r²SCAN+rVV10 gives Tl₃Ac₂NpTe₆ [C2/m] a mean Bader effective charge Q_B of Tl of 0.49 e, a mean Bader effective charge Q_B of Ac of 1.89 e, a mean Bader effective charge Q_B of Np of 1.67 e and a mean Bader effective charge Q_B of Te of -1.15 e. r²SCAN+rVV10 gives Y₂PdTe [R3m] a mean Bader effective charge Q_B of Y of 1.70 e, a mean Bader effective charge Q_B of Pd of -2.03 e and a mean Bader effective charge Q_B of Te of -1.38 e. r²SCAN gives Ti6NbIn5 [Cmmm] a mean Bader effective charge Q_B of Ti of 0.86 e, a mean Bader effective charge Q_B of Nb of -0.52 e and a mean Bader effective charge Q_B of In of -0.93 e. r²SCAN+rVV10 gives Tl3Y3HfTe8 [R-3m] a mean Bader effective charge Q_B of Tl of 0.51 e, a mean Bader effective charge Q_B of Y of 1.84 e, a mean Bader effective charge Q_B of Hf of 1.89 e and a mean Bader effective charge Q_B of Te of -1.12 e. r²SCAN predicts that barium copper sulfur fluoride [P4/nmm] has a mean Bader effective charge Q_B of Ba of 1.57 e, a mean Bader effective charge Q_B of Cu of 0.44 e, a mean Bader effective charge Q_B of S of -1.16 e and a mean Bader effective charge Q_B of F of -0.85 e. r²SCAN+rVV10 predicts that In2SnTe4 [P-42m] has a mean Bader effective charge Q_B of In of 0.82 e, a mean Bader effective charge Q_B of Sn of 0.66 e and a mean Bader effective charge Q_B of Te of -0.57 e. r²SCAN predicts that Y3MnGa12 [P4/mmm] has a mean Bader effective charge Q_B of Y of 1.48 e, a mean Bader effective charge Q_B of Mn of 0.51 e and a mean Bader effective charge Q_B of Ga of -0.41 e. r²SCAN predicts that MgCu3Si2 [Immm] has a mean Bader effective charge Q_B of Mg of 1.64 e, a mean Bader effective charge Q_B of Cu of -0.29 e and a mean Bader effective charge Q_B of Si of -0.39 e. r²SCAN gives Ti₂Mn₃Fe [P6₃/mmc] a mean Bader effective charge Q_B of Ti of 1.26 e, a mean Bader effective charge Q_B of Mn of -0.55 e and a mean Bader effective charge Q_B of Fe of -0.88 e. r²SCAN gives Sc₃AgIn₂ [P4/mmm] a mean Bader effective charge Q_B of Sc of 1.38 e, a mean Bader effective charge Q_B of Ag of -1.49 e and a mean Bader effective charge Q_B of In of -1.33 e. r²SCAN+U predicts that tungsten bronze-type K₂CeTa₅O₁₅ has a mean Bader effective charge Q_B of K of 0.88 e, a mean Bader effective charge Q_B of Ce of 2.19 e, a mean Bader effective charge Q_B of Ta of 3.07 e and a mean Bader effective charge Q_B of O of -1.29 e. r²SCAN+rVV10 gives C₁₀H₁₈Cl₃EuN₂O₅ [P1̄] a mean Bader effective charge Q_B of N of -1.34 e, a mean Bader effective charge Q_B of H of 0.39 e, a mean Bader effective charge Q_B of Eu of 2.16 e, a mean Bader effective charge Q_B of C of 0.20 e, a mean Bader effective charge Q_B of O of -1.26 e and a mean Bader effective charge Q_B of Cl of -0.74 e. r²SCAN gives Y₃Pd₃Al₈ [C2/m] a mean Bader effective charge Q_B of Y of 1.59 e, a mean Bader effective charge Q_B of Pd of -2.79 e and a mean Bader effective charge Q_B of Al of 0.45 e. r²SCAN predicts that Ca2AgAl [P4/mmm] has a mean Bader effective charge Q_B of Ca of 1.31 e, a mean Bader effective charge Q_B of Ag of -1.25 e and a mean Bader effective charge Q_B of Al of -1.36 e. r²SCAN predicts that Y₂Fe₂Rh₂IrB₄ [Fmmm] has a mean Bader effective charge Q_B of Y of 1.78 e, a mean Bader effective charge Q_B of Fe of -0.11 e, a mean Bader effective charge Q_B of Rh of -0.37 e, a mean Bader effective charge Q_B of Ir of -0.96 e and a mean Bader effective charge Q_B of B of -0.41 e. r²SCAN gives TiNb₄Sn [Cmmm] a mean Bader effective charge Q_B of Ti of 0.94 e, a mean Bader effective charge Q_B of Nb of 0.05 e and a mean Bader effective charge Q_B of Sn of -1.13 e. r²SCAN+rVV10 predicts that C₁₀H₁₀Cl₄I₂N₂O₂U [C2/m] has a mean Bader effective charge Q_B of Cl of -0.67 e. r²SCAN+rVV10 gives YHBrCl [R3m] a mean Bader effective charge Q_B of Y of 2.04 e, a mean Bader effective charge Q_B of H of -0.64 e, a mean Bader effective charge Q_B of Br of -0.67 e and a mean Bader effective charge Q_B of Cl of -0.73 e. r²SCAN+rVV10 predicts that KTl₄Cl₅ [Immm] has a mean Bader effective charge Q_B of K of 0.85 e, a mean Bader effective charge Q_B of Tl of 0.72 e and a mean Bader effective charge Q_B of Cl of -0.75 e. r²SCAN predicts that AgPdInO₄ [Imma] has a mean Bader effective charge Q_B of Ag of 0.73 e, a mean Bader effective charge Q_B of Pd of 1.45 e, a mean Bader effective charge Q_B of In of 1.93 e and a mean Bader effective charge Q_B of O of -1.03 e. r²SCAN gives MgZnPbAs2 [P3m1] a mean Bader effective charge Q_B of Mg of 1.61 e, a mean Bader effective charge Q_B of Zn of 0.48 e, a mean Bader effective charge Q_B of Pb of 0.78 e and a mean Bader effective charge Q_B of As of -1.44 e. r²SCAN+rVV10 gives AlC₄N₂H₄Br₃ [C2/c] a mean Bader effective charge Q_B of Al of 2.42 e, a mean Bader effective charge Q_B of C of 0.55 e, a mean Bader effective charge Q_B of N of -1.44 e, a mean Bader effective charge Q_B of H of 0.14 e and a mean Bader effective charge Q_B of Br of -0.77 e. r²SCAN+rVV10 predicts that K2Cd3Br8 [C2/m] has a mean Bader effective charge Q_B of K of 0.85 e, a mean Bader effective charge Q_B of Cd of 1.10 e and a mean Bader effective charge Q_B of Br of -0.62 e. r²SCAN gives ordered Hf₀.₅Zr₀.₅Fe [P4/mmm] a mean Bader effective charge Q_B of Hf of 1.22 e, a mean Bader effective charge Q_B of Zr of 1.27 e and a mean Bader effective charge Q_B of Fe of -1.25 e. r²SCAN predicts that Zr₅RuSb₂ [I4/mcm] has a mean Bader effective charge Q_B of Zr of 1.13 e, a mean Bader effective charge Q_B of Ru of -2.15 e and a mean Bader effective charge Q_B of Sb of -1.74 e. r²SCAN predicts that NiPdB [P21/m] has a mean Bader effective charge Q_B of Ni of 0.16 e, a mean Bader effective charge Q_B of Pd of -0.12 e and a mean Bader effective charge Q_B of B of -0.05 e. r²SCAN gives K₂BaPuO₆ [P2₁/c] a mean Bader effective charge Q_B of K of 0.86 e, a mean Bader effective charge Q_B of Ba of 1.63 e, a mean Bader effective charge Q_B of Pu of 2.81 e and a mean Bader effective charge Q_B of O of -1.03 e. r²SCAN+rVV10 predicts that CsAgHgCl4 [P21/m] has a mean Bader effective charge Q_B of Cs of 0.88 e, a mean Bader effective charge Q_B of Ag of 0.60 e, a mean Bader effective charge Q_B of Hg of 0.85 e and a mean Bader effective charge Q_B of Cl of -0.58 e. r²SCAN predicts that BaAl₂Si₂ [Pnma] has a mean Bader effective charge Q_B of Ba of 1.27 e, a mean Bader effective charge Q_B of Al of 1.68 e and a mean Bader effective charge Q_B of Si of -2.32 e. r²SCAN predicts that ordered CaZn₂Sn₀.₅Ge₁.₅ [P4̄m2] has a mean Bader effective charge Q_B of Ca of 1.43 e, a mean Bader effective charge Q_B of Zn of 0.02 e, a mean Bader effective charge Q_B of Sn of -0.30 e and a mean Bader effective charge Q_B of Ge of -0.88 e. r²SCAN predicts that trinickel silicide [Pmmn] has a mean Bader effective charge Q_B of Ni of -0.14 e and a mean Bader effective charge Q_B of Si of 0.42 e. r²SCAN+rVV10 predicts that CdGa₂Br₂Cl₆ [P3̄] has a mean Bader effective charge Q_B of Cd of 1.26 e, a mean Bader effective charge Q_B of Ga of 1.58 e, a mean Bader effective charge Q_B of Br of -0.46 e and a mean Bader effective charge Q_B of Cl of -0.58 e.